First-principles data

Calculations on Al<sub>2</sub>AsIn<sub>3</sub>Sb<sub>4</sub> (R3m, #160) with SG4 yield a unit-cell volume (hexagonal axes, 30 atoms) of 928.1 Å³.